Calculated properties

r2SCAN meta-GGA gives Hf2MoZn2 (Cmmm) a unscreened plasma energy of free electrons of 4.52 eV, a least unscreened plasma energy over polarisations of 2.60 eV, a lowest plasmon of 16.15 eV, a sunlight absorbed by an opaque piece of 46 %, a daylight through a 10 nm film of 31 % and a width of hyperbolic range of 0.00 eV.